orthorhombic LaZn₂HgSi (space group Fmm2, no. 42) by r2SCAN => conventional cell volume (20 atoms) 406.2 Å³
tetragonal Fe₅Co₄Mn (space group P4/mmm, no. 123) by PBEsol => conventional cell volume 109.0 Å³, number of formula units Z 1
tetragonal Rb₂SrH₂F₂ (space group I4/mmm, no. 139) by r2SCAN+rVV10 => conventional cell volume (Z = 2) 322.0 Å³, volume per atom 23.00 Å³
DyBi2O4Cl (space group P4/mmm) by r2SCANh => conventional cell volume (Z = 1) 132.6 Å³, volume per atom 16.57 Å³
tetragonal Ag₅Zn (space group P4/mmm, no. 123) by r2SCAN => conventional cell volume 100.2 Å³, number of formula units Z 1, volume per atom 16.70 Å³
rhombohedral LaCo₂Si (space group R3̄m, no. 166) by PET-OMat-S (machine-learned potential) => conventional cell volume (hexagonal axes, Z = 3) 209.2 Å³, volume per atom 17.44 Å³
rhombohedral Co₄Sb₉As₃ (space group R3̄, no. 148) by r2SCAN+rVV10 => conventional cell volume (hexagonal axes) 2057 Å³, number of formula units Z 6, volume per atom 21.43 Å³
Ga4AlN4As (space group I-4m2) by PBEsol => conventional cell volume 260.0 Å³, number of formula units Z 2
tetragonal NiFe (space group P4/mmm, no. 123) by MEAM (force field) => conventional cell volume (6 atoms) 68.47 Å³
tetragonal tricalcium aluminate (Ca₃Al₂O₆) (space group I4/mmm, no. 139) by PBE0 => conventional cell volume 252.3 Å³, number of formula units Z 2
CeCoIn5 (space group P4/mmm) by revPBE => conventional cell volume 167.1 Å³, number of formula units Z 1
cubic MgGa₃ (space group Pm3̄m, no. 221) by PBEsol+SOC => conventional cell volume (4 atoms) 70.96 Å³
trigonal CoRhAl (space group P3m1, no. 156) by PET-OMat-S (machine-learned potential) => conventional cell volume 80.42 Å³, number of atoms in the cell 6
HfPdSi (space group P-62m) by r2SCAN => conventional cell volume (9 atoms) 144.9 Å³
osbornite (titanium nitride) by LDA => conventional cell volume (Z = 4) 72.88 Å³
trigonal CoPtNi (space group P3m1, no. 156) by EAM (force field) => conventional cell volume (Z = 1) 36.64 Å³